{"compound": "monoclinic CoCr3P4O16", "space_group": "Pm", "method": "r2SCAN+U", "valence band effective density of states Nv at 300 K [per cm³]": 1.6e+20, "E(VB) − E(VB−1) in the spin channel of the valence-band maximum [eV]": 0.11, "energy distance to the opposite-spin VBM [eV]": 0.89}
{"compound": "rhombohedral Pu3NdNa4S8", "space_group": "R-3m", "method": "r2SCAN meta-GGA", "valence band effective density of states Nv at 300 K [per cm³]": 1.7e+21, "E(VB) − E(VB−1) in the spin channel of the valence-band maximum [eV]": 0.00, "energy distance to the opposite-spin VBM [eV]": 1.71}
{"compound": "monoclinic Cu2NaF6", "space_group": "C2/m", "method": "r2SCAN meta-GGA", "valence band effective density of states Nv at 300 K [per cm³]": 1.3e+21, "E(VB) − E(VB−1) in the spin channel of the valence-band maximum [eV]": 1.68, "energy distance to the opposite-spin VBM [eV]": 1.28}
{"compound": "monoclinic BaFe2P4O14", "space_group": "C2/c", "method": "r2SCAN+U", "valence band effective density of states Nv at 300 K [per cm³]": 2.1e+20, "E(VB) − E(VB−1) in the spin channel of the valence-band maximum [eV]": 0.00, "energy distance to the opposite-spin VBM [eV]": 0.13}
{"compound": "monoclinic Fe5Si3O12", "space_group": "Cc", "method": "r2SCAN+U", "valence band effective density of states Nv at 300 K [per cm³]": 1.4e+21, "E(VB) − E(VB−1) in the spin channel of the valence-band maximum [eV]": 0.01, "energy distance to the opposite-spin VBM [eV]": 0.05}
{"compound": "monoclinic VZrSr2O6", "space_group": "P21/c", "method": "r2SCAN+U", "valence band effective density of states Nv at 300 K [per cm³]": 6.2e+20, "E(VB) − E(VB−1) in the spin channel of the valence-band maximum [eV]": 0.00, "energy distance to the opposite-spin VBM [eV]": 1.40}
{"compound": "trigonal VCaRbBr6", "space_group": "P312", "method": "r2SCAN+U+rVV10", "valence band effective density of states Nv at 300 K [per cm³]": 4.3e+20, "E(VB) − E(VB−1) in the spin channel of the valence-band maximum [eV]": 0.11, "energy distance to the opposite-spin VBM [eV]": 0.52}
{"compound": "trigonal UGaInCl6", "space_group": "P-31c", "method": "r2SCAN+U", "valence band effective density of states Nv at 300 K [per cm³]": 1.5e+19, "E(VB) − E(VB−1) in the spin channel of the valence-band maximum [eV]": 0.04, "energy distance to the opposite-spin VBM [eV]": 0.50}